First-principles data

compound & space group & case & method & remark & result \\
\hline
RbCu$_4$Cl$_7$ & #31 & - & r2SCAN+U+rVV10 & - & Cu 3d partial density of states at the Fermi level per eV per Cu atom 0.25; Cl 3p partial density of states at the Fermi level per eV per Cl atom 0.082 \\
Hg$_3$CdS$_4$ & #121 & Li on the Hg site, 4d position, fractional coordinates 0, 0.5, 0.25, optimal growth conditions for forming this defect & r2SCAN+rVV10 with HSE06 band edges & - & defect formation energy with E$_F$ halfway between the VBM and CBM 0.42 eV \\
BaTiF6 & Fm-3m & - & DFT (PBEsol) & - & wavenumber of the lowest-lying optical phonon at the Brillouin zone centre (negative if imaginary) 11.26 cm^-1; average electronic part of the relative permittivity 2.070; zero-frequency electronic refractive index (directional average) 1.439; extraordinary minus ordinary refractive index 0.000 \\
Cu3NbSeS3 & R3m & at 600 K & DFT (r2SCAN) & - & lattice thermal conductivity along the a axis 2.1 W m-1 K-1; b-axis lattice thermal conductivity 2.1 W m-1 K-1; lattice thermal conductivity κ$_l$ in the c direction 2.3 W m-1 K-1 \\
ZnBi$_2$ & #92 & - & DFT (r2SCAN) & - & magnetic moment per atom 0.00 Bohr magnetons per atom \\
CsPrZnTe3 & Cmcm & at 300 K & r2SCAN+rVV10 & - & intragrain lattice thermal conductivity along a for a grain size of 100 nm 1.2 W m-1 K-1; lattice thermal conductivity along the b axis within a single 100 nm grain 0.32 W m-1 K-1; single-grain lattice thermal conductivity κ$_l$ (c axis, 100 nm grain) 0.74 W m-1 K-1 \\
AgAlP2Se6 & C2 & - & r2SCAN+rVV10 & - & hole mass along the b-axis 0.41 m_e; effective hole mass 10° away from the [101] direction 0.72 m_e; effective hole mass 3° away from the [10$\bar{1}$] direction 1.6 m_e \\
Sn$_2$Si$_2$Ge & #160 & - & PBEsol+SOC & - & average DOS within approximately ±0.2 eV of the Fermi level 0.048 states/eV per atom \\
MnPb$_2$ & #140 & strained +3% in shear between [110] and [001] & MACE-MPA-0 (machine-learned potential) & - & wavenumber of the lowest-lying optical phonon at the Brillouin zone centre (negative if imaginary) 41.06 cm^-1 \\
C$_{12}$H$_{33}$F$_{12}$N$_6$NaO$_{12}$Si$_2$ & #2 & - & r2SCAN+rVV10 & - & electron effective mass parallel to the layers 5.7 m_e; electron DOS mass m$_{de}$ 7.0 m_e; N$_C$ (300 K) 4.7e+20 cm^-3; energy offset of the second conduction band from the first 0.22 eV; density of states effective mass of holes 23 m_e; effective density of states in the valence band at room temperature 2.7e+21 cm^-3 \\
V$_{11}$Cr(010) surface & #65 & film 12.5 angstroms in thickness & DFT (LDA) & doubtful: it includes the strain energy of another functional's geometry & specific surface energy 2.81 J/m² \\
BaIn$_4$Se$_7$ & #7 & - & hybrid DFT (HSE06) & - & calculated min. direct gap 2.09 eV \\